DFT results

orthorhombic Mo3CoB3 (space group Cmcm) / DFT (r2SCAN) / total spin moment 0.00 μB per formula unit
AlNbSe4Br4 (space group P-1) / r2SCAN+D4 / total spin moment 0.00 μB per formula unit
AlAsO3 (space group R-3) / DFT (r2SCAN) / total spin moment 0.00 μB per formula unit
orthorhombic Y2GaTe (space group Cmcm) / r2SCAN+rVV10 / total spin moment 0.17 μB per formula unit
tetragonal Mg2RhH5 (space group P4/nmm) / r2SCAN+rVV10 / total spin moment 0.00 μB per formula unit
orthorhombic KFe4AsTe3 (space group Amm2) / r2SCAN+rVV10 / total spin moment 0.00 μB per formula unit
monoclinic Fe3CoPd3 (space group Cm) / DFT (LDA) (remark: another spin order may be lower) / total spin moment 11.03 μB per formula unit
orthorhombic Nb2B3Cl (space group Cmcm) / r2SCAN+rVV10 / total spin moment 0.00 μB per formula unit
Si3N4 (space group P6/m) / DFT (r2SCAN) / total spin moment 0.00 μB per formula unit
monoclinic Sr4SeS3 (space group C2/m) / r2SCAN+rVV10 / total spin moment 0.00 μB per formula unit
NiRuTe4 (space group P21/c) / DFT (r2SCAN) / total spin moment 0.00 μB per formula unit
SrFe2As2 (space group I4/mmm) / RPBE (remark: in its own antiferromagnetic order) / total spin moment 0.00 μB per formula unit
hexagonal YAgO2 (space group P6_3/mmc) / hybrid DFT (HSE06) / total spin moment 0.00 μB per formula unit
Li4S (space group I41/amd) / r2SCAN+rVV10 / total spin moment 0.00 μB per formula unit
cubic ZrCo2Al (space group Pm-3m) / DFT (r2SCAN) (remark: another spin order may be lower) / total spin moment 1.26 μB per formula unit
trigonal TiReS2Se2 (space group P3m1) / PBE+D3(BJ) / total spin moment 0.42 μB per formula unit
Pr8Mn7O24 (space group P-1) / r2SCAN+U (remark: 4f moments left out) / total spin moment 25.00 μB per formula unit
trigonal Ba3CaCo2O8 (space group P-3m1) / DFT-PBEsol (remark: not the ground state) / total spin moment 9.99 μB per formula unit
Cu2MgO4 (space group I41/amd) / r2SCAN+U / total spin moment 0.00 μB per formula unit
β-PdCu / DFT-PBEsol / total spin moment 0.00 μB per formula unit
α-Li2IrO3 (space group C2/m) / vdW-DF3-opt2 / total spin moment 1.0 μB per formula unit
tetragonal ZnNi3 (space group I4/mmm) / TM / total spin moment 1.27 μB per formula unit
monoclinic ZrVS4 (space group Pc) / hybrid DFT (HSE06) (remark: another spin order may be lower) / total spin moment 1.00 μB per formula unit
rhombohedral BaAg4Te3 (space group R-3m) / r2SCAN+rVV10 / total spin moment 0.00 μB per formula unit
orthorhombic CaNb2O4 (space group Pbcn) / DFT (r2SCAN) / total spin moment 0.00 μB per formula unit
rhombohedral LiBeAsO4 (space group R3) / DFT (r2SCAN) / total spin moment 0.00 μB per formula unit
tetragonal RbLiHgS2 (space group I-4m2) / DFT (r2SCAN) / total spin moment 0.00 μB per formula unit
cubic Cs3SbSe3 (space group P2_13) / r2SCAN+rVV10 / total spin moment 0.00 μB per formula unit
tetragonal Pd3Al2 (space group I4/mmm) / vdW-DF-cx / total spin moment 0.00 μB per formula unit
monoclinic NaCrO(AsO4) (space group C2/c) / DFT (r2SCAN) / total spin moment 2.0 μB per formula unit
tetragonal NiGa2Se4 (space group P-42m) / AM05 (remark: another spin order may be lower) / total spin moment 1.57 μB per formula unit
TlTe2 (space group P-3m1) / optB86b-vdW / total spin moment 0.00 μB per formula unit